According to r2SCAN+rVV10, BaAgTeF (#129) has a vibrational entropy (50 K) of 33.6 J/(mol K), a vibrational entropy (100 K) of 77.2 J/(mol K), a vibrational entropy (200 K) of 136.4 J/(mol K), a vibrational entropy (298 K) of 174.0 J/(mol K), a vibrational entropy (600 K) of 242.8 J/(mol K) and a vibrational entropy (1000 K) of 293.2 J/(mol K). At the r²SCAN level, SrRhGe$_3$ (#107) shows a vibrational entropy (50 K) of 20.0 J/(mol K), a vibrational entropy (100 K) of 66.0 J/(mol K), a vibrational entropy (200 K) of 137.5 J/(mol K), a vibrational entropy (298 K) of 184.0 J/(mol K), a vibrational entropy (600 K) of 269.0 J/(mol K) and a vibrational entropy (1000 K) of 332.5 J/(mol K).